Simulation summary

1. CaC2-type barium peroxide, gap: own, wavelength: 589, thickness: 500: r²SCAN with independent particles and r²SCANh's gap, at long wavelengths zero-frequency IPA refractive index n(0) 1.829, independent-particle birefringence Δn in the long-wavelength limit 0.130 [expt.: refractive index = 1.775 (at 589 nm, middle principal value)]